DFT results

With DFT (r2SCAN), we obtain for Cs$_{2}$PdHg$_{2}$Cl$_{8}$ (C2/m) a unit cell volume of 793.0 Å³ and a number of formula units Z of 2. Calculations on TaGeSe$_{2}$ (P$\bar{6}$m2) with hybrid DFT (HSE06) yield a conventional cell volume of 87.38 Å³ and a number of formula units Z of 1. Calculations on Ti$_{3}$TaIn$_{2}$C$_{2}$ (P3m1) with DFT (r2SCAN) yield a unit cell volume (8 atoms) of 120.6 Å³. Calculations on Pb$_{2}$Te$_{3}$ (R$\bar{3}$m) with vdW-DF3-opt1 yield a unit cell volume (hexagonal axes) of 499.0 Å³, a number of atoms in the cell of 15 and a volume per atom of 33.27 Å³. Calculations on SrMgAu$_{2}$Si$_{2}$ (P$\bar{3}$m1) with DFT (r2SCAN) yield a volume of the conventional unit cell of 121.8 Å³, a number of formula units Z of 1 and a volume per atom of 20.30 Å³. Calculations on GeTiO$_{3}$ (R$\bar{3}$) with rev-vdW-DF2 yield a unit cell volume (hexagonal axes, 30 atoms) of 422.9 Å³. With LAK, we obtain for BaIn$_{2}$ (Fd$\bar{3}$m) a unit cell volume (24 atoms) of 800.9 Å³. With PET-OMAD-S (machine-learned potential), we obtain for Zr4CN3 (R-3m) a unit-cell volume (hexagonal axes, 24 atoms) of 288.6 Å³ and a volume per atom of 12.02 Å³. With AM05, we obtain for V$_{3}$Co$_{2}$Pt (P4/mmm) a unit cell volume (6 atoms) of 72.53 Å³ and a volume per atom of 12.09 Å³. With r2SCAN+SOC, we obtain for Zr$_{2}$PdCu$_{3}$Al$_{2}$ (P3m1) a conventional cell volume of 126.2 Å³ and a number of atoms in the cell of 8. Calculations on LuAlO3 (Pm-3m) with MACE-MPA-0 (machine-learned potential) yield a conventional cell volume of 48.89 Å³ and a number of formula units Z of 1. With DFT (r2SCAN), we obtain for Th$_{2}$Si (I4/mcm) a cell volume V (Z = 4) of 327.4 Å³. With SevenNet-0 (machine-learned potential), we obtain for Ru$_{4}$Cu$_{3}$NiP$_{4}$ (P$\bar{4}$3m) a cell volume of 163.8 Å³ and a number of atoms in the cell of 12. With PET-MAD-S 1.6 (machine-learned potential), we obtain for Hf3Nb5C2N6 (Amm2) a unit cell volume (32 atoms) of 362.4 Å³ and a volume per atom of 11.33 Å³. With DFT (r2SCAN), we obtain for K$_{4}$NaNb$_{3}$O$_{10}$ (Cm) a cell volume V of 609.1 Å³ and a number of formula units Z of 2. With r2SCAN+rVV10, we obtain for CuCo2Se3 (C2/m) a unit cell volume of 2305 Å³, a number of formula units Z of 24 and a volume per atom of 16.01 Å³. With DFT (PBEsol), we obtain for In$_{4}$PAs$_{3}$ (I$\bar{4}$2m) a unit cell volume of 875.0 Å³ and a number of formula units Z of 4. Calculations on Ti$_{5}$Te$_{4}$ (I4/m) with DFT (PBEsol) yield a volume of the conventional unit cell (18 atoms) of 369.9 Å³. With DFT (r2SCAN), we obtain for GaNb$_{3}$N$_{6}$ (Pnma) a volume of the unit cell (40 atoms) of 475.2 Å³. Calculations on Ba$_{2}$ZrSe$_{2}$S$_{2}$ (I4/mmm) with hybrid DFT (HSE06) yield a cell volume of 407.5 Å³ and a number of atoms in the cell of 14. Calculations on LiRuSc$_{2}$ (Fm$\bar{3}$m) with DFT (PBEsol) yield a conventional cell volume (16 atoms) of 269.1 Å³. Calculations on Al$_{2}$NbWO$_{4}$Cl$_{8}$ (C2/m) with r2SCAN+U+rVV10 yield a unit cell volume of 603.8 Å³ and a number of atoms in the cell of 32. Calculations on Ge$_{5}$C (I$\bar{4}$m2) with DFT (PBEsol) yield a unit cell volume (Z = 2) of 225.5 Å³. Calculations on SrZrAs$_{2}$O$_{8}$ (C2/m) with PBE0+SOC yield a cell volume of 365.5 Å³ and a number of formula units Z of 2. Calculations on InNbRuS5 (I-4) with r2SCAN+rVV10 yield a cell volume (128 atoms) of 2534 Å³ and a volume per atom of 19.80 Å³. With PBE0, we obtain for Li3CrF6 (Pna21) a conventional cell volume of 402.4 Å³ and a number of formula units Z of 4. With r2SCAN+rVV10, we obtain for ScTiNi (P-62m) a unit cell volume (Z = 3) of 149.4 Å³. Calculations on Pd$_{6}$SbTe$_{2}$ (I4mm) with DFT (r2SCAN) yield a unit cell volume of 345.4 Å³ and a number of formula units Z of 2. Calculations on Ga$_{4}$BP$_{5}$ (I$\bar{4}$m2) with MACE-MPA-0 (machine-learned potential) yield a volume of the conventional unit cell (20 atoms) of 376.3 Å³. With DFT (PBEsol), we obtain for LaRuGe (P4/nmm) a cell volume of 128.4 Å³ and a number of atoms in the cell of 6. With r2SCAN+rVV10, we obtain for filled skutterudite CeRu4P12 a unit cell volume (Z = 2) of 521.2 Å³. With OFR2, we obtain for SrNiAuCd (R3m) a unit cell volume (hexagonal axes) of 274.8 Å³, a number of atoms in the cell of 12 and a volume per atom of 22.90 Å³.